First-principles data

Compound	Space group	Theory	Result
tetragonal Sr<sub>2</sub>ZrSnO<sub>6</sub>	I4/m	r²SCAN	unit cell volume 272.9 Å³; number of formula units Z 2
ilmenite-type ZnSiO<sub>3</sub>	-	PBEsol+U	volume of the unit cell (hexagonal axes) 257.1 Å³; number of atoms in the cell 30
monoclinic CrSn<sub>7</sub>Ge<sub>2</sub>O<sub>20</sub>	C2/m	PBE+U	cell volume V 704.4 Å³; number of formula units Z 2; volume per atom 11.74 Å³
tetragonal Th<sub>2</sub>FeSnN<sub>2</sub>As<sub>2</sub>	P-4m2	PBEsol	volume of the unit cell (Z = 1) 148.7 Å³
CuSiO<sub>3</sub>·H<sub>2</sub>O dioptase	-	r²SCAN	conventional cell volume (hexagonal axes, 144 atoms) 1428 Å³
monoclinic In<sub>2</sub>GaAlN<sub>4</sub>	Cm	r²SCAN	conventional cell volume 209.2 Å³; number of formula units Z 2
pyrite-type OsTe<sub>2</sub>	-	PET-OMAD-S (machine-learned potential)	volume of the conventional unit cell (12 atoms) 264.0 Å³; volume per atom 22.00 Å³
Sr3Fe3N5	P-1	r²SCAN	conventional cell volume 325.4 Å³; number of atoms in the cell 22; volume per atom 14.79 Å³